DFT results

| formula | space group | method | result |
|---|---|---|---|
| orthorhombic Be5Si2N6 | Pmm2, No. 25 | hybrid DFT (HSE06) | unit cell volume 98.93 Å³; number of atoms in the cell 13 |
| monoclinic KSe3 | C2, No. 5 | DFT (PBEsol) | unit cell volume 506.3 Å³; number of formula units Z 4 |
| orthorhombic CsMg3CdAs3 | Pmm2, No. 25 | r2SCAN+D3(BJ) | unit cell volume 212.0 Å³; number of atoms in the cell 8 |
| L12 Mn3Ge | - | DFT (LDA) | unit cell volume 45.01 Å³; number of atoms in the cell 4; volume per atom 11.25 Å³ |
| orthorhombic ZrPtAg2 | Cmcm, No. 63 | SOGGA | unit cell volume 274.9 Å³; number of formula units Z 4 |
| Hf6Re2WPt3 | Cmmm | BEEF-vdW | unit cell volume 435.3 Å³; number of atoms in the cell 24 |
| tetragonal BeZnO2 | I-42d, No. 122 | CHGNet 0.3.0 (machine-learned potential) | unit cell volume 148.7 Å³; number of formula units Z 4; volume per atom 9.296 Å³ |
| trigonal BiCuCoSn | P3m1, No. 156 | DFT (LDA) | unit cell volume (4 atoms) 70.67 Å³; volume per atom 17.67 Å³ |